r2SCAN+rVV10 predicts that the Bi–Te exchange defect in Ca$_4$Bi$_2$Te (I$\bar{4}$2d) (charge: 0) has a close anti-site pair energy of 0.10 eV. r2SCAN+U gives the Cr–In exchange defect in Sr$_3$InCrO$_6$ (R$\bar{3}$c) (charge: 0) a close anti-site pair energy of 1.51 eV.